Calculated properties

Zn4V2O9 [#165]; r2SCAN; elastic tensor component C11: 291 GPa; elastic tensor component C12: 156 GPa; elastic tensor component C13: 97.5 GPa; elastic tensor component C33: 283 GPa; elastic tensor component C44: 31.9 GPa; elastic tensor component C14: 15.7 GPa
VCr7 [#139]; r2SCAN; elastic tensor component C11: 249 GPa; elastic tensor component C12: 72.7 GPa; elastic tensor component C13: 27.4 GPa; elastic tensor component C33: 295 GPa; elastic tensor component C44: 82.9 GPa; elastic tensor component C66: 136 GPa
PbS3O10 [#60]; r2SCAN; elastic tensor component C44: 15.9 GPa; elastic tensor component C55: 12.9 GPa; elastic tensor component C66: 13.6 GPa
C12H10N2S2 [#4]; r2SCAN+rVV10; elastic tensor component C11: 15.2 GPa; elastic tensor component C12: 13.5 GPa; elastic tensor component C13: 5.5 GPa; elastic tensor component C22: 26.7 GPa; elastic tensor component C23: 3.8 GPa; elastic tensor component C33: 18.0 GPa
Hf2AuGa3 [Cm]; r2SCAN; elastic tensor component C44: 82.3 GPa; elastic tensor component C55: 58.5 GPa; elastic tensor component C66: 72.8 GPa; elastic tensor component C15: -6.3 GPa; elastic tensor component C25: 7.9 GPa; elastic tensor component C35: -6.3 GPa
YZr3Al8 [#160]; r2SCAN; elastic tensor component C11: 234 GPa; elastic tensor component C12: 47.5 GPa; elastic tensor component C13: 51.6 GPa; elastic tensor component C33: 225 GPa; elastic tensor component C44: 97.1 GPa; elastic tensor component C14: 4.9 GPa
BeCN2 [#119]; r2SCAN; elastic tensor component C11: 219 GPa; elastic tensor component C12: 8.1 GPa; elastic tensor component C13: 83.3 GPa; elastic tensor component C33: 476 GPa; elastic tensor component C44: 10.5 GPa; elastic tensor component C66: 25.3 GPa
ZnCr2SnO6 [R3]; r2SCAN+U; elastic tensor component C11: 358 GPa; elastic tensor component C12: 164 GPa; elastic tensor component C13: 137 GPa; elastic tensor component C33: 285 GPa; elastic tensor component C44: 99.0 GPa; elastic tensor component C14: 1.6 GPa
Ni2RhPdSi2 [#99]; r2SCAN; elastic tensor component C11: 269 GPa; elastic tensor component C12: 202 GPa; elastic tensor component C13: 172 GPa; elastic tensor component C33: 376 GPa; elastic tensor component C44: 92.6 GPa; elastic tensor component C66: 130 GPa
GaSnON [#29]; r2SCAN+rVV10; elastic tensor component C11: 145 GPa; elastic tensor component C12: 11.6 GPa; elastic tensor component C13: 30.9 GPa; elastic tensor component C22: 46.0 GPa; elastic tensor component C23: 14.2 GPa; elastic tensor component C33: 180 GPa
CaLaMg4Pt2 [#38]; r2SCAN; elastic tensor component C11: 86.9 GPa; elastic tensor component C12: 49.7 GPa; elastic tensor component C13: 32.8 GPa; elastic tensor component C22: 86.7 GPa; elastic tensor component C23: 46.8 GPa; elastic tensor component C33: 92.3 GPa
C14H13NO2 [P-1]; r2SCAN+rVV10; elastic tensor component C24: 4.5 GPa; elastic tensor component C25: -0.1 GPa; elastic tensor component C26: 0.5 GPa; elastic tensor component C34: 2.6 GPa; elastic tensor component C35: -1.9 GPa; elastic tensor component C36: -1.9 GPa
FeIn(AsO4)2 [#119]; r2SCAN+U; elastic tensor component C11: 243 GPa; elastic tensor component C12: 72.6 GPa; elastic tensor component C13: 129 GPa; elastic tensor component C33: 368 GPa; elastic tensor component C44: 66.1 GPa; elastic tensor component C66: 34.8 GPa
NbCuIn [#107]; r2SCAN; elastic tensor component C11: 224 GPa; elastic tensor component C12: 93.5 GPa; elastic tensor component C13: 111 GPa; elastic tensor component C33: 183 GPa; elastic tensor component C44: 95.2 GPa; elastic tensor component C66: 48.8 GPa
C28H32CdN2O4P2S4 [#2]; r2SCAN+rVV10; elastic tensor component C24: -2.7 GPa; elastic tensor component C25: 0.5 GPa; elastic tensor component C26: -0.7 GPa; elastic tensor component C34: -4.5 GPa; elastic tensor component C35: 11.0 GPa; elastic tensor component C36: -1.9 GPa
Mg4PtGa3 [#25]; r2SCAN; elastic tensor component C44: 58.1 GPa; elastic tensor component C55: 17.7 GPa; elastic tensor component C66: 37.1 GPa
Cu4GaP10 [#160]; r2SCAN; elastic tensor component C11: 151 GPa; elastic tensor component C12: 57.7 GPa; elastic tensor component C13: 45.9 GPa; elastic tensor component C33: 187 GPa; elastic tensor component C44: 35.8 GPa; elastic tensor component C14: 8.2 GPa
ordered Ba0.5Sr0.5BiO3 [#4]; r2SCAN; elastic tensor component C11: 179 GPa; elastic tensor component C12: 92.5 GPa; elastic tensor component C13: 80.3 GPa; elastic tensor component C22: 182 GPa; elastic tensor component C23: 74.8 GPa; elastic tensor component C33: 167 GPa
SrScAu2 [#225]; r2SCAN (remark: elastically unstable); elastic tensor component C11: 102 GPa; elastic tensor component C12: 55.1 GPa; elastic tensor component C44: -8.4 GPa
CoMn2(PO4)3 [#2]; r2SCAN+U; elastic tensor component C45: -0.7 GPa; elastic tensor component C46: 13.1 GPa; elastic tensor component C56: 2.7 GPa
alpha-VO(TeO3) [P21/c]; r2SCAN+U; elastic tensor component C11: 114 GPa; elastic tensor component C12: 35.4 GPa; elastic tensor component C13: 51.6 GPa; elastic tensor component C22: 118 GPa; elastic tensor component C23: 58.1 GPa; elastic tensor component C33: 226 GPa
La3IrPt2Zn3 [#189]; r2SCAN; elastic tensor component C11: 113 GPa; elastic tensor component C12: 68.5 GPa; elastic tensor component C13: 78.8 GPa; elastic tensor component C33: 147 GPa; elastic tensor component C44: 38.6 GPa
YZnIn [P63mc]; r2SCAN; elastic tensor component C11: 147 GPa; elastic tensor component C12: 47.6 GPa; elastic tensor component C13: 35.0 GPa; elastic tensor component C33: 117 GPa; elastic tensor component C44: 65.2 GPa
Rh3IrPt4 [#139]; r2SCAN; elastic tensor component C11: 416 GPa; elastic tensor component C12: 214 GPa; elastic tensor component C13: 232 GPa; elastic tensor component C33: 406 GPa; elastic tensor component C44: 149 GPa; elastic tensor component C66: 122 GPa
Rh5Pt7 [#12]; r2SCAN; elastic tensor component C46: -0.4 GPa
HgAs2 [#12]; r2SCAN+rVV10 (remark: elastically unstable); elastic tensor component C44: -2.7 GPa; elastic tensor component C55: 9.3 GPa; elastic tensor component C66: 7.4 GPa; elastic tensor component C15: 3.2 GPa; elastic tensor component C25: 2.5 GPa; elastic tensor component C35: 2.2 GPa
YFe2B2 [P-1]; r2SCAN; elastic tensor component C11: 249 GPa; elastic tensor component C12: 66.6 GPa; elastic tensor component C13: 75.0 GPa; elastic tensor component C22: 261 GPa; elastic tensor component C23: 77.6 GPa; elastic tensor component C33: 172 GPa
HfZrNi4 [F-43m]; r2SCAN; elastic tensor component C11: 295 GPa; elastic tensor component C12: 134 GPa; elastic tensor component C44: 92.2 GPa
Fe2Ge [#62]; r2SCAN; elastic tensor component C44: 92.8 GPa; elastic tensor component C55: 60.9 GPa; elastic tensor component C66: 77.6 GPa
LaMgAuGa2 [#44]; r2SCAN; elastic tensor component C11: 124 GPa; elastic tensor component C12: 40.4 GPa; elastic tensor component C13: 61.9 GPa; elastic tensor component C22: 138 GPa; elastic tensor component C23: 59.7 GPa; elastic tensor component C33: 116 GPa
Hf4IrGa3 [#25]; r2SCAN; elastic tensor component C11: 185 GPa; elastic tensor component C12: 147 GPa; elastic tensor component C13: 84.3 GPa; elastic tensor component C22: 204 GPa; elastic tensor component C23: 91.1 GPa; elastic tensor component C33: 287 GPa
InPO4 [Pnma]; r2SCAN; elastic tensor component C44: 59.6 GPa; elastic tensor component C55: 50.3 GPa; elastic tensor component C66: 65.4 GPa